{"compound": "K3AsSe3", "space_group": "P2_13", "method": "r2SCAN+rVV10", "50 K vibrational entropy [J/(mol K)]": 54.6, "100 K vibrational entropy [J/(mol K)]": 130.9, "200 K vibrational entropy [J/(mol K)]": 235.9, "298 K vibrational entropy [J/(mol K)]": 301.7, "600 K vibrational entropy [J/(mol K)]": 421.4, "1000 K vibrational entropy [J/(mol K)]": 510.3}
{"compound": "defect chalcopyrite cobalt thiogallate (CoGa2S4)", "method": "r²SCAN", "50 K vibrational entropy [J/(mol K)]": 16.8, "100 K vibrational entropy [J/(mol K)]": 56.7, "200 K vibrational entropy [J/(mol K)]": 133.0, "298 K vibrational entropy [J/(mol K)]": 191.1, "600 K vibrational entropy [J/(mol K)]": 305.9, "1000 K vibrational entropy [J/(mol K)]": 393.4}
{"compound": "dysprosium ferrite orthoferrite (DyFeO3)", "method": "r2SCAN+U", "50 K vibrational entropy [J/(mol K)]": 7.0, "100 K vibrational entropy [J/(mol K)]": 25.0, "200 K vibrational entropy [J/(mol K)]": 66.0, "298 K vibrational entropy [J/(mol K)]": 101.5, "600 K vibrational entropy [J/(mol K)]": 178.0, "1000 K vibrational entropy [J/(mol K)]": 239.5}
{"compound": "Ag2TeS", "space_group": "Cmc2_1", "method": "r2SCAN+rVV10", "50 K vibrational entropy [J/(mol K)]": 40.0, "100 K vibrational entropy [J/(mol K)]": 84.0, "200 K vibrational entropy [J/(mol K)]": 142.8, "298 K vibrational entropy [J/(mol K)]": 180.4, "600 K vibrational entropy [J/(mol K)]": 248.8, "1000 K vibrational entropy [J/(mol K)]": 299.2}
{"compound": "neodymium magnesium titanate (Nd2MgTiO6)", "space_group": "P2_1/c", "method": "r²SCAN", "50 K vibrational entropy [J/(mol K)]": 12, "100 K vibrational entropy [J/(mol K)]": 46, "200 K vibrational entropy [J/(mol K)]": 124, "298 K vibrational entropy [J/(mol K)]": 194, "600 K vibrational entropy [J/(mol K)]": 346, "1000 K vibrational entropy [J/(mol K)]": 468}
{"compound": "YCr2Si2", "space_group": "I4/mmm", "method": "r²SCAN", "50 K vibrational entropy [J/(mol K)]": 6.0, "100 K vibrational entropy [J/(mol K)]": 31.0, "200 K vibrational entropy [J/(mol K)]": 85.0, "298 K vibrational entropy [J/(mol K)]": 127.0, "600 K vibrational entropy [J/(mol K)]": 208.5, "1000 K vibrational entropy [J/(mol K)]": 271.0}
{"compound": "orthorhombic lithium superoxide (LiO2)", "method": "r²SCAN", "50 K vibrational entropy [J/(mol K)]": 1.5, "100 K vibrational entropy [J/(mol K)]": 9.9, "200 K vibrational entropy [J/(mol K)]": 33.9, "298 K vibrational entropy [J/(mol K)]": 54.6, "600 K vibrational entropy [J/(mol K)]": 98.7, "1000 K vibrational entropy [J/(mol K)]": 134.7}
{"compound": "Ba5Sb3F", "space_group": "I4/mcm", "method": "r2SCAN+rVV10", "50 K vibrational entropy [J/(mol K)]": 96.3, "100 K vibrational entropy [J/(mol K)]": 210.6, "200 K vibrational entropy [J/(mol K)]": 351.9, "298 K vibrational entropy [J/(mol K)]": 438.3, "600 K vibrational entropy [J/(mol K)]": 594.0, "1000 K vibrational entropy [J/(mol K)]": 708.3}
{"compound": "scandium sesquisulfide (Sc2S3)", "space_group": "R-3", "experiment": "Sc2S3 (Fddd): standard entropy = 29.5 cal/(mol K) (298 K)", "method": "r²SCAN", "50 K vibrational entropy [J/(mol K)]": 7.0, "100 K vibrational entropy [J/(mol K)]": 32.0, "200 K vibrational entropy [J/(mol K)]": 88.0, "298 K vibrational entropy [J/(mol K)]": 130.0, "600 K vibrational entropy [J/(mol K)]": 212.5, "1000 K vibrational entropy [J/(mol K)]": 275.0}
{"compound": "La4Co3MnO12", "space_group": "P-1", "method": "r2SCAN+U", "50 K vibrational entropy [J/(mol K)]": 28, "100 K vibrational entropy [J/(mol K)]": 106, "200 K vibrational entropy [J/(mol K)]": 282, "298 K vibrational entropy [J/(mol K)]": 430, "600 K vibrational entropy [J/(mol K)]": 740, "1000 K vibrational entropy [J/(mol K)]": 986}
{"compound": "potassium tetrafluorocobaltate(II) (K2CoF4)", "space_group": "C2/m", "method": "r2SCAN+U", "50 K vibrational entropy [J/(mol K)]": 17.5, "100 K vibrational entropy [J/(mol K)]": 65.1, "200 K vibrational entropy [J/(mol K)]": 149.1, "298 K vibrational entropy [J/(mol K)]": 209.3, "600 K vibrational entropy [J/(mol K)]": 325.5, "1000 K vibrational entropy [J/(mol K)]": 413.0}
{"compound": "praseodymium ruthenate (Pr2Ru2O7)", "space_group": "Fd-3m", "method": "r²SCAN", "50 K vibrational entropy [J/(mol K)]": 18, "100 K vibrational entropy [J/(mol K)]": 57, "200 K vibrational entropy [J/(mol K)]": 147, "298 K vibrational entropy [J/(mol K)]": 226, "600 K vibrational entropy [J/(mol K)]": 394, "1000 K vibrational entropy [J/(mol K)]": 529}